| formula | symmetry | theory | result |
|---|---|---|---|
| L12 Pd3Fe | Pm-3m | PBE | net magnetic moment 4.20 μB per formula unit |
| Fe1 Mn1 O6 Sc2 | P2_1/m | r2SCAN+U | magnetic moment per formula unit 0.00 μB |
| CaSeO4 | I41/a | r²SCAN | total spin moment 0.00 μB per formula unit |
| HfMnGe | P-62m | r²SCAN | magnetic moment 2.81 μB per formula unit |